Q: What does r²SCAN give for PbHf$_{2}$ in P6$_{3}$/mmc?
A: The total magnetization per formula unit is 0.00 μ_B.

Task: estimate the vdW-DF3-opt2 result for dinickel phosphide (Ni$_{2}$P) in P$\bar{6}$2m.
Answer: total spin moment 0.00 μB/formula unit